Within r2SCAN meta-GGA, Sr2CaAl9 (R-3m, #166) is found to have a bulk elastic modulus of 58 GPa.
Within r2SCAN meta-GGA, CaIrO4 (P2_1, #4) is found to have a bulk elastic modulus of 118 GPa.